Simulation summary

crystal & space group & method & remark & result \\
\hline
intermetallic Sc$_{3}$PdPt$_{2}$ & P-3m1, trigonal & r²SCAN & - & cell volume V (Z = 1) 106.4 Å³ \\
intermetallic Sc$_{3}$Mn$_{2}$Zn & P4/mmm, tetragonal & r²SCAN & doubtful & cell volume V 115.0 Å³; number of formula units Z 1 \\
gamma-MoC & - & GGA-PBEsol & - & cell volume V 20.35 Å³; number of atoms in the cell 2 \\
wolframite-type ScNbO4 & P2/c & r²SCAN & - & cell volume V (Z = 2) 139.6 Å³ \\
lanthanum thallium sulfide LaTlS$_{2}$ & R-3m, rhombohedral & MACE-MPA-0 (machine-learned potential) & - & cell volume V (hexagonal axes) 358.9 Å³; number of formula units Z 3 \\
silver bismuth titanium oxide AgBiTi$_{2}$O$_{6}$ & R3, rhombohedral & HSE & - & cell volume V (hexagonal axes, 30 atoms) 358.2 Å³; volume per atom 11.94 Å³ \\
ordered Mg$_{0.25}$Cd$_{0.75}$Te & Pm-3m, cubic & GGA-PBEsol & - & cell volume V (8 atoms) 214.6 Å³ \\
BaCeAuTe3 & Cmcm & SevenNet-0 (machine-learned potential) & - & cell volume V 823.5 Å³; number of formula units Z 4 \\
intermetallic CaLaZnIn & F-43m, cubic & GGA-PBEsol & - & cell volume V 429.0 Å³; number of atoms in the cell 16 \\
CoAu2In2 & P-3m1 & PET-OMat-S (machine-learned potential) & - & cell volume V 101.8 Å³; number of atoms in the cell 5 \\
CdAl$_{4}$N$_{4}$Te & R3m, rhombohedral & GGA-PBEsol & - & cell volume V (hexagonal axes) 424.9 Å³; number of atoms in the cell 30 \\
Ge$_{4}$Te$_{3}$Se & R3m, rhombohedral & PET-OMat-S (machine-learned potential) & - & cell volume V (hexagonal axes) 659.6 Å³; number of formula units Z 3 \\
magnesium nickel gallium oxide Mg$_{2}$NiGaO$_{5}$ & Ima2, orthorhombic & PBE+U & - & cell volume V (36 atoms) 374.8 Å³ \\
cubic Laves phase HfZn$_{2}$ & - & GGA-PBEsol & - & cell volume V 378.3 Å³; number of atoms in the cell 24; volume per atom 15.76 Å³ \\
cobalt ruthenium oxide CoRuO$_{3}$ & R3c, rhombohedral & GGA-PBE & not the ground state & cell volume V (hexagonal axes) 307.5 Å³; number of formula units Z 6 \\
Zr$_{2}$Cu$_{2}$GeSiSb$_{2}$ & P-4m2, tetragonal & r²SCAN-L & - & cell volume V (8 atoms) 149.8 Å³ \\
GdMg4Pd2Ag3 & I4/m & r²SCAN & - & cell volume V (40 atoms) 738.8 Å³ \\
BaCaZrTiO$_{6}$ & F-43m, cubic & GGA-PBE & - & cell volume V (40 atoms) 538.4 Å³ \\
ordered In$_{0.2}$Ga$_{0.8}$Sb & R3m, rhombohedral & GGA-PBEsol & - & cell volume V (hexagonal axes) 894.0 Å³; number of atoms in the cell 30 \\
alpha-CTa$_{2}$ & - & GGA-PBEsol & - & cell volume V 40.89 Å³; number of atoms in the cell 3; volume per atom 13.63 Å³ \\
potassium lead manganese chloride K$_{3}$PbMn$_{2}$Cl$_{9}$ & P-3m1, trigonal & r²SCAN+U+rVV10 & - & cell volume V 423.4 Å³; number of atoms in the cell 15 \\
FeSbO2Cl & P1 & r²SCAN+U+rVV10 & - & cell volume V 160.2 Å³; number of atoms in the cell 10 \\
Ce3Ga3Ge2O10S3 & P-62c & r²SCAN0 & - & cell volume V 649.3 Å³; number of atoms in the cell 42 \\
tungsten rhenium selenide WReSe$_{4}$ & P-6m2, hexagonal & rev-vdW-DF2 & - & cell volume V (Z = 1) 122.4 Å³ \\
europium gallium oxide Eu$_{2}$GaO$_{4}$ & I4/mmm, tetragonal & r²SCAN+rVV10 & - & cell volume V 176.4 Å³; number of formula units Z 2 \\
Pb2SiS4 & P21/c & r²SCAN & - & cell volume V 723.8 Å³; number of formula units Z 4; volume per atom 25.85 Å³ \\
intermetallic Ba$_{2}$CuZn & R3m, rhombohedral & vdW-DF & - & cell volume V (hexagonal axes) 454.1 Å³; number of formula units Z 3 \\
Ga$_{2}$SbS$_{4}$ & I4/m, tetragonal & PET-OMAD-S (machine-learned potential) & - & cell volume V (14 atoms) 317.0 Å³ \\
WC-type ZrTe & - & r²SCAN & - & cell volume V (2 atoms) 48.55 Å³ \\
PdGe2 & Pnnm & PET-OMat-S (machine-learned potential) & - & cell volume V 108.7 Å³; number of atoms in the cell 6 \\
Tl$_{2}$PbSnICl$_{5}$ & Pmmm, orthorhombic & PET-MAD-S 1.6+D3(BJ) (machine-learned potential) & - & cell volume V (10 atoms) 360.5 Å³ \\
intermetallic GdAgAu & Pnma, orthorhombic & r²SCAN & - & cell volume V 264.7 Å³; number of formula units Z 4 \\